First-principles data

monoclinic BiSb₃S₃Te₃ [Cm], two-dimensional crystal, 2 layers by SevenNet-0+D3(BJ) (machine-learned potential) => cleavage energy 0.43 J m⁻²
orthorhombic Pb₃SnO₄ [Pmm2], two-dimensional crystal, 1 layer by rev-vdW-DF2 => cleavage energy 0.34 J m⁻²
rhombohedral SnBiSbTe₄ [R3m], two-dimensional crystal, 2 layers by DFT-LDA => cleavage energy 0.31 J m⁻²
monoclinic TaWS₄ [Cm], two-dimensional crystal, 2 layers by DFT-LDA => cleavage energy 0.39 J m⁻²
orthorhombic SnSO₄ [Pnma], two-dimensional crystal, 2 layers by DFT-LDA => cleavage energy 1.10 J m⁻²
rhombohedral PbBr₂ [R3̄m], two-dimensional crystal, 3 layers by rev-vdW-DF2 => cleavage energy 0.18 J m⁻²
hexagonal MoSeTe [P6₃mc], two-dimensional crystal, 4 layers by PET-OMat-S+D3(BJ) (machine-learned potential) => cleavage energy 0.61 J m⁻²
ZrSeTe [P3m1], sheet, 5 layers by PBE+D3(BJ) => cleavage energy 0.51 J m⁻²
tetragonal PbZrS₂F₂ [P4mm], two-dimensional crystal, 1 layer by PBE+D3(BJ) => cleavage energy 0.69 J m⁻²
orthorhombic TaMoS₄ [Pmmn], two-dimensional crystal, 1 layer by DFT-LDA => cleavage energy 0.39 J m⁻²
alpha-AgF₂, two-dimensional crystal, 1 layer by r2SCAN+D3(BJ) => cleavage energy 0.69 J m⁻²
2H-MoTe₂, two-dimensional crystal, 1 layer by rev-vdW-DF2 => cleavage energy 0.34 J m⁻²
2H-WTe₂, two-dimensional crystal, 1 layer by rev-vdW-DF2 => cleavage energy 0.37 J m⁻²
2H-TaS2 [P63/mmc], sheet, 1 layer by r2SCAN+D3(BJ)-ATM => cleavage energy 0.32 J m⁻²
4H-SnS₂ [P6₃mc], two-dimensional crystal, 1 layer by PET-OMAD-S+D3(BJ) (machine-learned potential) => cleavage energy 0.49 J m⁻²
monoclinic Hf₃S₄Se₂ [C2/m], two-dimensional crystal, 1 layer by PBE+D3(BJ) => cleavage energy 0.40 J m⁻²